First-principles data

When BiRe2O6 in C2/c is calculated with r2SCAN, the net spin moment is 0.00 μB per atom.